With r2SCAN+U, we obtain for PuVF$_6$ (P$\bar{1}$) an electron mass (at 9° from a) of 7.4 m_e and an electron mass (at 8° from [011]) of 18 m_e.
Calculations on PdSO$_4$ (palladium(II) sulfate) (Cc) with r2SCAN+rVV10 yield an electron mass (along a) of 0.89 m_e and an electron mass (along b) of 0.89 m_e.
Calculations on TlY$_2$F$_7$ (Cmmm) with DFT-r2SCAN yield an electron mass (along a) of 0.84 m_e, an electron mass (along c) of 0.96 m_e and an electron mass (along b) of 2.3 m_e.
With r2SCAN+rVV10, we obtain for SrSnS$_2$ (P2$_1$/c) an electron mass (along b) of 0.15 m_e, an electron mass (along a) of 1.1 m_e and an electron mass (normal to the ab plane) of 1.9 m_e.
With DFT-r2SCAN, we obtain for LiAlO2 (I41/amd) an electron mass (in the ab plane) of 0.46 m_e and an electron mass (along c) of 0.49 m_e.
With r2SCAN+rVV10, we obtain for Ge(SO4)2 (C2/c) an electron mass (along c) of 0.56 m_e, an electron mass (along b) of 1.1 m_e and an electron mass (normal to the bc plane) of 2.3 m_e.
With r2SCAN+rVV10, we obtain for Rb$_3$LaSm$_2$S$_6$ (C2/m) an electron mass (along b) of 0.55 m_e, an electron mass (at 4° from a) of 0.56 m_e and an electron mass (at 4° from the normal to the ab plane) of 0.69 m_e.
With DFT-r2SCAN, we obtain for CaNbO$_2$N (calcium niobium oxynitride) (P2$_1$/c) an electron mass (along b) of 0.42 m_e, an electron mass (at 12° from a) of 0.51 m_e and an electron mass (at 12° from the normal to the ab plane) of 0.62 m_e.